Computed values

Ba6NiAu2 in Pnnm by r2SCAN => plasma energy ħω_p 1.70 eV, rms Fermi velocity ⟨v_F²⟩^(1/2) 2.85 ×10⁵ m/s, electrical resistivity times electron MFP 52.2 ×10⁻¹⁶ Ω m², smallest principal plasma frequency 1.59 eV, largest principal plasma frequency 1.83 eV, product of resistivity and electron mean free path along the most favourable axis 46.0 ×10⁻¹⁶ Ω m²
Cu₂SBr₂ in C2/m by r2SCAN => plasma energy ħω_p 1.47 eV, rms Fermi velocity ⟨v_F²⟩^(1/2) 1.91 ×10⁵ m/s, electrical resistivity times electron MFP 46.0 ×10⁻¹⁶ Ω m², smallest principal plasma frequency 1.11 eV, largest principal plasma frequency 1.81 eV, product of resistivity and electron mean free path along the most favourable axis 25.4 ×10⁻¹⁶ Ω m²
Fe-Pd-Zn compound FePd₃Zn₂ in P4/mmm by r2SCAN => plasma energy ħω_p 4.94 eV, rms Fermi velocity ⟨v_F²⟩^(1/2) 5.65 ×10⁵ m/s, electrical resistivity times electron MFP 13.0 ×10⁻¹⁶ Ω m²
Sc4CuZn2Ga in R-3m by r2SCAN => plasma energy ħω_p 3.91 eV, rms Fermi velocity ⟨v_F²⟩^(1/2) 4.01 ×10⁵ m/s, electrical resistivity times electron MFP 13.7 ×10⁻¹⁶ Ω m², smallest principal plasma frequency 3.89 eV, largest principal plasma frequency 3.94 eV, product of resistivity and electron mean free path along the most favourable axis 13.6 ×10⁻¹⁶ Ω m²
Mg4PdAg2 in R-3m by r2SCAN => plasma energy ħω_p 6.10 eV, rms Fermi velocity ⟨v_F²⟩^(1/2) 8.62 ×10⁵ m/s, electrical resistivity times electron MFP 12.1 ×10⁻¹⁶ Ω m², smallest principal plasma frequency 5.25 eV, largest principal plasma frequency 6.48 eV, product of resistivity and electron mean free path along the most favourable axis 11.3 ×10⁻¹⁶ Ω m²
Zn-Ga-Al compound ZnGa₉Al₂ in P4/mmm by r2SCAN => plasma energy ħω_p 11.08 eV, rms Fermi velocity ⟨v_F²⟩^(1/2) 14.6 ×10⁵ m/s, electrical resistivity times electron MFP 6.13 ×10⁻¹⁶ Ω m², smallest principal plasma frequency 10.77 eV, largest principal plasma frequency 11.67 eV, product of resistivity and electron mean free path along the most favourable axis 5.53 ×10⁻¹⁶ Ω m²
La₃Ni₄P₄O₂ in I4/mmm by r2SCAN => plasma energy ħω_p 3.69 eV, rms Fermi velocity ⟨v_F²⟩^(1/2) 4.85 ×10⁵ m/s, electrical resistivity times electron MFP 18.1 ×10⁻¹⁶ Ω m², smallest principal plasma frequency 0.32 eV, largest principal plasma frequency 4.52 eV, product of resistivity and electron mean free path along the most favourable axis 12.1 ×10⁻¹⁶ Ω m²
Mg5PdGa4 in P4/mmm by r2SCAN => plasma energy ħω_p 8.07 eV, rms Fermi velocity ⟨v_F²⟩^(1/2) 12.1 ×10⁵ m/s, electrical resistivity times electron MFP 9.73 ×10⁻¹⁶ Ω m², smallest principal plasma frequency 6.97 eV, largest principal plasma frequency 8.57 eV, product of resistivity and electron mean free path along the most favourable axis 8.95 ×10⁻¹⁶ Ω m²
yttrium ruthenium zinc boride Y₂Ru₅ZnB₂ in P4/mbm by r2SCAN => plasma energy ħω_p 3.67 eV, rms Fermi velocity ⟨v_F²⟩^(1/2) 2.93 ×10⁵ m/s, electrical resistivity times electron MFP 12.6 ×10⁻¹⁶ Ω m², smallest principal plasma frequency 2.51 eV, largest principal plasma frequency 5.27 eV, product of resistivity and electron mean free path along the most favourable axis 6.91 ×10⁻¹⁶ Ω m²
platinum vanadium oxide PtV₃O₉ in C2/c by r2SCAN => plasma energy ħω_p 0.88 eV, rms Fermi velocity ⟨v_F²⟩^(1/2) 1.71 ×10⁵ m/s, electrical resistivity times electron MFP 120 ×10⁻¹⁶ Ω m², smallest principal plasma frequency 0.68 eV, largest principal plasma frequency 1.08 eV, product of resistivity and electron mean free path along the most favourable axis 82.0 ×10⁻¹⁶ Ω m²
Sc-Ru-Al compound Sc₄RuAl in F4̄3m by r2SCAN => plasma energy ħω_p 1.13 eV, rms Fermi velocity ⟨v_F²⟩^(1/2) 0.99 ×10⁵ m/s, electrical resistivity times electron MFP 42.2 ×10⁻¹⁶ Ω m²
Mg-Cu-Sn compound MgCu₈Sn₃ in P3m1 by r2SCAN => plasma energy ħω_p 5.37 eV, rms Fermi velocity ⟨v_F²⟩^(1/2) 7.81 ×10⁵ m/s, electrical resistivity times electron MFP 14.4 ×10⁻¹⁶ Ω m², smallest principal plasma frequency 5.11 eV, largest principal plasma frequency 5.85 eV, product of resistivity and electron mean free path along the most favourable axis 12.0 ×10⁻¹⁶ Ω m²
ZrTiSbAs in P6̄m2 by r2SCAN => plasma energy ħω_p 2.11 eV, rms Fermi velocity ⟨v_F²⟩^(1/2) 3.09 ×10⁵ m/s, electrical resistivity times electron MFP 36.9 ×10⁻¹⁶ Ω m², smallest principal plasma frequency 1.74 eV, largest principal plasma frequency 2.28 eV, product of resistivity and electron mean free path along the most favourable axis 32.1 ×10⁻¹⁶ Ω m²
V-Mn-Ru-Al compound VMnRuAl in F4̄3m by r2SCAN => plasma energy ħω_p 3.34 eV, rms Fermi velocity ⟨v_F²⟩^(1/2) 3.15 ×10⁵ m/s, electrical resistivity times electron MFP 15.4 ×10⁻¹⁶ Ω m², current spin polarization -97 %
Ca2Cu9Zn3 in C222 by r2SCAN => plasma energy ħω_p 5.37 eV, rms Fermi velocity ⟨v_F²⟩^(1/2) 6.57 ×10⁵ m/s, electrical resistivity times electron MFP 12.6 ×10⁻¹⁶ Ω m², smallest principal plasma frequency 5.32 eV, largest principal plasma frequency 5.41 eV, product of resistivity and electron mean free path along the most favourable axis 12.4 ×10⁻¹⁶ Ω m²
TbRuAsO in P4/nmm by r2SCAN => plasma energy ħω_p 2.81 eV, rms Fermi velocity ⟨v_F²⟩^(1/2) 4.61 ×10⁵ m/s, electrical resistivity times electron MFP 29.9 ×10⁻¹⁶ Ω m², smallest principal plasma frequency 0.40 eV, largest principal plasma frequency 3.42 eV, product of resistivity and electron mean free path along the most favourable axis 20.0 ×10⁻¹⁶ Ω m²
Nb-Ru-Al compound NbRu₃Al₂ in P4/mmm by r2SCAN => plasma energy ħω_p 4.69 eV, rms Fermi velocity ⟨v_F²⟩^(1/2) 6.02 ×10⁵ m/s, electrical resistivity times electron MFP 14.4 ×10⁻¹⁶ Ω m², smallest principal plasma frequency 4.57 eV, largest principal plasma frequency 4.75 eV, product of resistivity and electron mean free path along the most favourable axis 13.3 ×10⁻¹⁶ Ω m²
Ag₇SbTe₆ in R3 by r2SCAN+rVV10 => plasma energy ħω_p 2.15 eV, rms Fermi velocity ⟨v_F²⟩^(1/2) 2.99 ×10⁵ m/s, electrical resistivity times electron MFP 33.9 ×10⁻¹⁶ Ω m², smallest principal plasma frequency 1.70 eV, largest principal plasma frequency 2.35 eV, product of resistivity and electron mean free path along the most favourable axis 29.7 ×10⁻¹⁶ Ω m²
Sc2Pt4AlSn in Amm2 by r2SCAN => plasma energy ħω_p 3.32 eV, rms Fermi velocity ⟨v_F²⟩^(1/2) 4.81 ×10⁵ m/s, electrical resistivity times electron MFP 23.9 ×10⁻¹⁶ Ω m², smallest principal plasma frequency 2.48 eV, largest principal plasma frequency 4.55 eV, product of resistivity and electron mean free path along the most favourable axis 13.8 ×10⁻¹⁶ Ω m²
Hf-Pd-Ag-In compound HfPdAgIn in F4̄3m by r2SCAN => plasma energy ħω_p 4.33 eV, rms Fermi velocity ⟨v_F²⟩^(1/2) 6.16 ×10⁵ m/s, electrical resistivity times electron MFP 16.4 ×10⁻¹⁶ Ω m²
Sr-Pt-Ag-Al compound SrPtAgAl₅ in Imm2 by r2SCAN => plasma energy ħω_p 5.13 eV, rms Fermi velocity ⟨v_F²⟩^(1/2) 8.72 ×10⁵ m/s, electrical resistivity times electron MFP 17.0 ×10⁻¹⁶ Ω m², smallest principal plasma frequency 4.77 eV, largest principal plasma frequency 5.61 eV, product of resistivity and electron mean free path along the most favourable axis 14.6 ×10⁻¹⁶ Ω m²
magnesium copper silicide MgCu₆Si₂ in P4/mmm by r2SCAN => plasma energy ħω_p 6.25 eV, rms Fermi velocity ⟨v_F²⟩^(1/2) 8.37 ×10⁵ m/s, electrical resistivity times electron MFP 11.1 ×10⁻¹⁶ Ω m², smallest principal plasma frequency 5.16 eV, largest principal plasma frequency 6.73 eV, product of resistivity and electron mean free path along the most favourable axis 9.78 ×10⁻¹⁶ Ω m²
Mo-Cr compound Mo₅Cr₄ in I4/mmm by r2SCAN => plasma energy ħω_p 3.86 eV, rms Fermi velocity ⟨v_F²⟩^(1/2) 5.17 ×10⁵ m/s, electrical resistivity times electron MFP 17.9 ×10⁻¹⁶ Ω m², smallest principal plasma frequency 3.57 eV, largest principal plasma frequency 4.38 eV, product of resistivity and electron mean free path along the most favourable axis 14.3 ×10⁻¹⁶ Ω m²
Hf-Ni-Pt-In compound HfNiPtIn in F4̄3m by r2SCAN => plasma energy ħω_p 4.91 eV, rms Fermi velocity ⟨v_F²⟩^(1/2) 5.14 ×10⁵ m/s, electrical resistivity times electron MFP 10.7 ×10⁻¹⁶ Ω m²